Simulation summary

Formula  Symmetry  Method  Intraband plasma frequency [eV]
Ni₃GeS  Pmc2₁, #26  r²SCAN+rVV10, from the optical spectrum  2.91